Calculated properties

formula	space group	case	functional	remark	energy relative to the P4/mmm ordering [meV per atom]
InGaSe2	Imma	-	HSE06	doubtful: it includes the strain energy of another functional's geometry	-11.02
ZrNbZn6	Cmmm	Cmmm order	HISS	doubtful: it includes the strain energy of another functional's geometry	0.755
Sc2AsSb	Imma	-	LDA	doubtful: it includes the strain energy of another functional's geometry	-25.46